Computed values

| formula | space group | theory | remark | energy per atom referenced to the P2/m atomic arrangement [meV per atom] |
|---|---|---|---|---|
| LiYI4 | P-1 | LDA | doubtful: it includes the strain energy of another functional's geometry | -6.774 |
| Sc3AlN4 | P21/m | optB88-vdW | - | -21.99 |